Within sX-LDA, Sc3SbIn2F14 (Imm2) (pressurized to 10 GPa) is found to have a computed smallest direct gap of 4.182 eV.

Cs2InCrI6 (Fm-3m) was studied in PBEsol (remark: not the ground state), where its energy of formation equals -1.05 eV per atom.

Ge (P43212) (+3.38% shear strain between [110] and [001]) was studied in PBEsol, where its energy relative to the unstrained cell equals 3.591 meV/atom and its shear stress equals 1.665 GPa.

Y3Pt2AgIn3 (P-62m) was studied in MACE-MPA-0 (machine-learned potential), where its bulk modulus equals 88 GPa.

Within PBEsol, YUO4 (P4/mmm) (+1.6% (001) biaxial strain) (remark: doubtful) is found to have a density of states within about 0.2 eV of the Fermi level of 0.834 states/eV per atom and a spin polarisation near the Fermi level of 97.88 %.

Within r²SCAN, Ba8Y3Pt4O18 (Pm-3m) is found to have a magnetisation of 0.020 T and a spin polarisation at Fermi level of -96 %.

Within r²SCAN, Ba3Sr3Mo2N8 (P212121) is found to have an electrons per atom (filled shells, Ba 5p) of 5.9, a band centre from the valence band top (filled shells, Ba 5p) of -11.90 eV, an electrons per atom (filled shells, Mo 4d) of 4.1, a band centre from the valence band top (filled shells, Mo 4d) of -2.93 eV, an electrons per atom (filled shells, N 2p) of 4.4 and a band centre from the valence band top (filled shells, N 2p) of -1.43 eV.

Within SevenNet-l3i5 (machine-learned potential), Sc2TiGa (P4/mmm) is found to have an elastic constant C44 of 20.41 GPa, a Poisson's ratio (Hill average) of 0.388, a longitudinal speed of sound in a polycrystal of 4.699 km/s, a transverse speed of sound in a polycrystal of 2.014 km/s and an elastic Debye temperature of 250.3 K.

La2MoSiO8 (P21/c) (at 300 K) was studied in r²SCAN, where its frequency below which heat is carried in 100 nm grains (50%) equals 55 cm-1 and its frequency below which heat is carried in 100 nm grains (90%) equals 295 cm-1.

Within r²SCAN, La6Ni2Al (Immm) is found to have a unscreened plasma energy of free electrons of 2.00 eV, a least unscreened plasma energy over polarisations of 1.82 eV, a lowest plasmon of 11.09 eV, a plasmonic quality −ε1/ε2 at 633 nm of 0.29, a sunlight absorbed by an opaque piece of 37 % and a daylight through a 10 nm film of 23 %.

BaO (barium oxide) (I-43d) was studied in an optimally tuned hybrid (PBE-based, with a spin-orbit correction), where its computed excess of the least direct gap over the band gap, by the optimally tuned hybrid equals 0.00 eV.

Experiment gives CuI (F-43m) a band gap of 2.95 eV (298 K), a band gap of 3.0 eV and a density of 5.67 g/cm³ (cubic, 298 K). Within HSE06+D3, gamma-copper iodide is found to have a computed least direct gap of 2.74 eV, a computed band gap with spin-orbit coupling of 2.51 eV, a density of 5.96 g/cm³ and an energy above competing phases of -55 meV/atom.

Within r2SCAN+U, Pb2Ni3O8 (C2/m) is found to have a shear modulus of 31 GPa and a Young's modulus of 80 GPa.

Within r²SCAN, Sr3MgRu2O9 (P-3m1) is found to have a net moment of 0.00 μB per atom.

The Cu_{Mg} defect in zincblende magnesium sulfide was studied in r2SCAN with HSE06 band edges, where its zero phonon line (electron capture at charge 0) equals 2.43 eV, its relaxation energy (electron capture at charge 0) equals 0.38 eV, its mean phonon energy (electron capture at charge 0) equals 43 meV, its lower bound on the Huang Rhys factor (electron capture at charge 0) equals 8.9 and its emission peak if radiative (electron capture at charge 0) equals 2.05 eV.

The (010) facet of KCl2 (C2/m) (8.6 Å thin film) was studied in r²SCAN, where its surface ionization energy equals 6.21 eV.

CuBi2 (C2/m) was studied in r2SCAN+rVV10, where its permittivity at 633 nm (ε1) equals -13 and its permittivity at 633 nm (ε2) equals 32.

Ca2RhAg (P4/mmm) was studied in r²SCAN, where its mean interband ε2 from 800 to 2500 nm equals 45.

Within r2SCAN+rVV10, P63/mmc Mg(0001) on P-3m1 La2O2Se(0001), fit 3 (remark: this method failed a lab check: work of separation) is found to have a work of separation of 0.657 J/m².

Within r²SCAN, CuCrHfS4 (Cm) (T/K = 600) is found to have a median free path (heat carriers) of 37 nm, a median speed (heat carriers) of 2.5 km/s and a median lifetime (heat carriers) of 12 ps.

AgCrGeS3 (Cmcm) was studied in r²SCAN, where its distance to the next valence band of its spin equals 0.43 eV.

Ge3As2Te6 (R-3m) was studied in r2SCAN+rVV10, where its field gradient Vzz (As) equals -0.73 ×10²¹ V/m², its field gradient's asymmetry (As) equals 0.00, its quadrupole coupling size (As) equals 5.52 MHz and its highest NQR line (As) equals 2.76 MHz.

Within r2SCAN+rVV10 with HSE06 band edges, hexagonal Si3N4(11-20) on orthorhombic MgB7(011) is found to have a valence offset (film less substrate) of -2.26 eV and a conduction offset (film less substrate) of 1.38 eV.

Within r²SCAN, KSbO3 (Fd-3m) is found to have a mean Bader basin volume (K) of 19.6 Å³, a mean Bader basin volume (Sb) of 9.0 Å³ and a mean Bader basin volume (O) of 14.3 Å³.